Computed values

Task: estimate the MACE-MPA-0 (machine-learned potential) result for Ni3In (space group P63/mmc).
Answer: conventional cell volume 104.3 Å³, number of formula units Z 2 and volume per atom 13.04 Å³

Task: estimate the DFT (PBE) result for RuWNiAl (space group F4̄3m).
Answer: conventional cell volume (Z = 4) 218.4 Å³

Task: estimate the hybrid DFT (HSE06) result for Rb₂ThSnS₄ (space group P2/m).
Answer: conventional cell volume 238.1 Å³ and number of formula units Z 1

Task: estimate the SevenNet-0 (machine-learned potential) result for Zn₃S₂Te (space group R3).
Answer: conventional cell volume (hexagonal axes, Z = 6) 835.7 Å³

Q: What does r2SCAN+rVV10 give for LuPtC₂ (space group P4/nmm)?
A: The conventional cell volume is 102.1 Å³, the number of formula units Z is 2 and the volume per atom is 12.76 Å³.

Q: What does DFT (PBE) give for Mg₂GeSiO₆ (space group R3)?
A: The conventional cell volume (hexagonal axes) is 288.1 Å³ and the number of formula units Z is 3.

Q: What does SevenNet-0 (machine-learned potential) give for Cs2IrCl2Br4 (space group I4/mmm)?
A: The conventional cell volume (Z = 2) is 644.3 Å³.

Task: estimate the DFT (r2SCAN) result for Li₁₃W₁₅N₂₈ (space group P3̄).
Answer: conventional cell volume 532.0 Å³ and number of formula units Z 1

Task: estimate the DFT (PBEsol) result for Ti3AlC (space group Pm-3m).
Answer: conventional cell volume (Z = 1) 70.99 Å³

Task: estimate the DFT (PBE) result for Ga₆AlSb₇ (space group R3m).
Answer: conventional cell volume (hexagonal axes, 42 atoms) 1263 Å³

Q: What does DFT-LDA give for CH₄N₂S (space group P4̄2₁m)?
A: The conventional cell volume (Z = 2) is 181.1 Å³.

Q: What does r2SCAN+rVV10 give for WB2S4 (space group P3m1)?
A: The conventional cell volume (7 atoms) is 109.3 Å³.